Computed values

| Compound | Space group | Theory | E_hull [meV atom⁻¹] | Cohesion energy [eV atom⁻¹] | N(EF) [per eV per atom] | Bare Sommerfeld coefficient [mJ/(mol K²)] | Mass per unit volume [g/cm³] | ΔHf (incl. SOC) [eV atom⁻¹] |
|---|---|---|---|---|---|---|---|---|
| tetragonal Au4In2BiSb | I4/mmm | r2SCAN meta-GGA | 59 | 3.02 | 0.41 | 7.68 | 11.79 | -0.082 |
| Hf2MoGa | P4/mmm | r2SCAN meta-GGA | 52 | 5.64 | 0.44 | 4.16 | 12 | -0.346 |
| tetragonal Ra2NiCoS4 | P4mm | r2SCAN meta-GGA | 29 | 4.37 | 0.17 | 3.12 | 6.01 | -1.316 |
| hexagonal Ta4C2SbAs | P-6m2 | r2SCAN meta-GGA | 93 | 7.07 | 0.43 | 8.08 | 13.09 | -0.507 |